Computed values

r²SCAN+rVV10 run on HfNi₂Sb (P6₃/mmc, No. 194) finished: density = 11.27 g/cm³, energy above the convex hull of competing phases = 32 meV atom⁻¹, crystal binding energy relative to isolated atoms = 5.39 eV per atom, DOS at the Fermi level = 0.66 per eV per atom
r²SCAN+rVV10 with HSE06 band edges run on CdKSb (P4/nmm, No. 129), K vacancy defect, under the most favorable growth conditions for the defect finished: energy of defect formation with the Fermi level at the gap centre = 0.46 eV
optPBE-vdW run on Ni₂HfCa (P4/mmm, No. 123) finished: C33 = 138.4 GPa, C44 = 28.47 GPa, isotropic Poisson ratio (VRH) = 0.296
r2SCAN run on CrRh2Cu (P4/mmm) finished: main component V_zz of the EFG tensor at Cu = -0.54 ×10²¹ V/m², EFG asymmetry (Cu) = 0.00, Cu quadrupolar coupling magnitude = 2.90 MHz, highest Cu NQR frequency = 1.45 MHz